Calculated properties

- PbVO2(SeO3)F (Pbca): r²SCAN energy above the convex hull 0.0 meV/atom, cohesive energy of the solid 4.64 eV atom⁻¹, theoretical density 5.56 g/cm³, ΔHf (incl. SOC) -1.810 eV atom⁻¹; vs experimental value: PbVO2(SeO3)F (orthorhombic): density 5.563 g/cm³ (calculated from X-ray cell)
- CsLiHfF6 (P-31c): r²SCAN energy above the convex hull 33 meV/atom, cohesive energy of the solid 5.23 eV atom⁻¹, theoretical density 4.31 g/cm³, ΔHf (incl. SOC) -3.681 eV atom⁻¹
- Ca2Pd6GeB (R-3m): r²SCAN absolute value of the nuclear quadrupole coupling constant of palladium 114 MHz, highest pure quadrupole resonance frequency of palladium 33.5 MHz, Vzz(Ge) -16.3 ×10²¹ V/m², (Vxx − Vyy)/Vzz at the Ge site 0.00, absolute value of the nuclear quadrupole coupling constant of germanium 77.4 MHz, highest pure quadrupole resonance frequency of germanium 12.9 MHz
- Ge(111) contacted by WSi2: r²SCAN with HSE06 band edges Schottky barrier Φn 0.74 eV, Schottky barrier Φp -0.08 eV